{"formula": "alpha-SmB3O6", "case": "at T = 600 K", "xc": "r²SCAN", "lattice thermal conductivity within one 100 nm grain (a) [W/(m K)]": 3.9, "lattice thermal conductivity within one 100 nm grain (b) [W/(m K)]": 1.6, "lattice thermal conductivity within one 100 nm grain (c) [W/(m K)]": 1.6}
{"formula": "Ca2Nb2O7", "sg": "C2/m", "case": "at 600 K", "xc": "r²SCAN", "lattice thermal conductivity within one 100 nm grain (a) [W/(m K)]": 2.8, "lattice thermal conductivity within one 100 nm grain (b) [W/(m K)]": 1.9, "lattice thermal conductivity within one 100 nm grain (c) [W/(m K)]": 2.1}
{"formula": "Mn3Nb6O11", "sg": "P-3m1", "case": "at T = 600 K", "xc": "r²SCAN+U", "lattice thermal conductivity within one 100 nm grain (a) [W/(m K)]": 4.2, "lattice thermal conductivity within one 100 nm grain (b) [W/(m K)]": 4.2, "lattice thermal conductivity within one 100 nm grain (c) [W/(m K)]": 3.1}
{"formula": "marcasite-type RuP2", "sg": "Pnnm", "case": "at 600 K", "xc": "r²SCAN", "lattice thermal conductivity within one 100 nm grain (a) [W/(m K)]": 12, "lattice thermal conductivity within one 100 nm grain (b) [W/(m K)]": 13, "lattice thermal conductivity within one 100 nm grain (c) [W/(m K)]": 14}
{"formula": "8H-ZnS", "case": "at T = 600 K", "xc": "r²SCAN", "lattice thermal conductivity within one 100 nm grain (a) [W/(m K)]": 6.1, "lattice thermal conductivity within one 100 nm grain (b) [W/(m K)]": 6.1, "lattice thermal conductivity within one 100 nm grain (c) [W/(m K)]": 4.6}
{"formula": "K3NpO4(OH)2·2H2O", "sg": "P21/c", "case": "at T = 300 K", "xc": "r²SCAN", "lattice thermal conductivity within one 100 nm grain (b) [W/(m K)]": 0.89, "lattice thermal conductivity within one 100 nm grain (c) [W/(m K)]": 1.0}
{"formula": "Sr3MgSi2O8", "sg": "C2/c", "case": "at T = 300 K", "xc": "r²SCAN", "lattice thermal conductivity within one 100 nm grain (a) [W/(m K)]": 1.9, "lattice thermal conductivity within one 100 nm grain (b) [W/(m K)]": 1.7, "lattice thermal conductivity within one 100 nm grain (c) [W/(m K)]": 1.7}
{"formula": "DyWO4Cl", "sg": "C2/m", "case": "at T = 300 K", "xc": "r²SCAN", "lattice thermal conductivity within one 100 nm grain (a) [W/(m K)]": 1.4, "lattice thermal conductivity within one 100 nm grain (b) [W/(m K)]": 1.4, "lattice thermal conductivity within one 100 nm grain (c) [W/(m K)]": 1.7}
{"formula": "Cu2SiSe2S", "sg": "Cmc21", "case": "at 300 K", "xc": "r²SCAN", "lattice thermal conductivity within one 100 nm grain (a) [W/(m K)]": 1.5, "lattice thermal conductivity within one 100 nm grain (b) [W/(m K)]": 1.6, "lattice thermal conductivity within one 100 nm grain (c) [W/(m K)]": 1.9}
{"formula": "AuGeS", "sg": "Pmn21", "case": "at 600 K", "xc": "r²SCAN", "remark": "metallic, and in good metals electrons carry most of the heat; the lattice part leaves out scattering by electrons, so may be too high", "lattice thermal conductivity within one 100 nm grain (a) [W/(m K)]": 1.3, "lattice thermal conductivity within one 100 nm grain (b) [W/(m K)]": 0.99, "lattice thermal conductivity within one 100 nm grain (c) [W/(m K)]": 1.4}
{"formula": "ScAlO3", "sg": "P21/m", "case": "at T = 600 K", "xc": "r²SCAN", "lattice thermal conductivity within one 100 nm grain (a) [W/(m K)]": 7.5, "lattice thermal conductivity within one 100 nm grain (b) [W/(m K)]": 12, "lattice thermal conductivity within one 100 nm grain (c) [W/(m K)]": 7.2}
{"formula": "CaMo2O4", "sg": "Pmmn", "case": "at T = 600 K", "xc": "r²SCAN+U", "lattice thermal conductivity within one 100 nm grain (a) [W/(m K)]": 3.8, "lattice thermal conductivity within one 100 nm grain (b) [W/(m K)]": 2.4, "lattice thermal conductivity within one 100 nm grain (c) [W/(m K)]": 5.6}
{"formula": "CuUO4", "sg": "P21/c", "case": "at T = 300 K", "xc": "r²SCAN", "lattice thermal conductivity within one 100 nm grain (a) [W/(m K)]": 6.4, "lattice thermal conductivity within one 100 nm grain (b) [W/(m K)]": 5.2, "lattice thermal conductivity within one 100 nm grain (c) [W/(m K)]": 4.8}
{"formula": "double perovskite Ca2InSbO6", "case": "at T = 600 K", "xc": "r²SCAN", "lattice thermal conductivity within one 100 nm grain (a) [W/(m K)]": 2.3, "lattice thermal conductivity within one 100 nm grain (b) [W/(m K)]": 2.3, "lattice thermal conductivity within one 100 nm grain (c) [W/(m K)]": 2.4}
{"formula": "HoPS4", "sg": "I41/acd", "case": "at T = 600 K", "xc": "r²SCAN", "lattice thermal conductivity within one 100 nm grain (a) [W/(m K)]": 0.64, "lattice thermal conductivity within one 100 nm grain (b) [W/(m K)]": 0.64, "lattice thermal conductivity within one 100 nm grain (c) [W/(m K)]": 0.72}
{"formula": "CaGe2NbO7", "sg": "C2", "case": "at T = 300 K", "xc": "r²SCAN", "lattice thermal conductivity within one 100 nm grain (a) [W/(m K)]": 1.9, "lattice thermal conductivity within one 100 nm grain (b) [W/(m K)]": 1.4, "lattice thermal conductivity within one 100 nm grain (c) [W/(m K)]": 1.9}